First-principles data

We ran WC on aluminum orthotantalate (AlTaO₄) in Cmmm and found that its unit cell volume is 124.3 Å³ and its number of atoms in the cell is 12.

When the Cu-Zn-Al compound Cu₃ZnAl₂ in P4/mmm is calculated with r2SCAN+rVV10, the unit cell volume is 75.64 Å³, the number of formula units Z is 1 and the volume per atom is 12.61 Å³.

When Cd₃MgS₃Se in Fmmm is calculated with MACE-MPA-0 (machine-learned potential), the unit cell volume is 1339 Å³, the number of formula units Z is 8 and the volume per atom is 20.92 Å³.

When indium gallium aluminum nitride (In₃GaAl₂N₆) in P1 is calculated with PET-MAD-S 1.6 (machine-learned potential), the unit cell volume (Z = 2) is 310.6 Å³.